At the r2SCAN+rVV10 level, Ca4Co (space group Pm-3m) shows a unit cell volume (5 atoms) of 167.3 Å³.
At the GFN1-xTB (tight binding) level, Pb3CdSe4 (space group C2/m) shows a unit cell volume of 409.5 Å³ and a number of atoms in the cell of 16.
At the HSE06 level, WAlSe4 (space group Cmmm) shows a unit cell volume (12 atoms) of 268.6 Å³ and a volume per atom of 22.38 Å³.
According to PBE, rubidium dihydrogen orthophosphate (space group P2_1/m) has a unit cell volume (Z = 2) of 226.1 Å³.